Simulation summary

When bulk Sn3N4 (γ, spinel, Fd-3m) is measured, the band gap is 1.55 eV.
Task: estimate the PBE result for the (0001) surface plane of beta-Sn3N4 (3.4-Å-thick slab).
Answer: calculated band gap 1.1 eV